Calculated properties

L12-ordered NiPt3 was studied in HSE12s (remark: doubtful; other calculations of this phase find no net moment), where its magnetic moment per formula unit equals 2.94 μB.
Within vdW-DF-cx, vacancy-ordered double perovskite rubidium hexaiodoplatinate is found to have a magnetic moment per formula unit of 0.00 μB.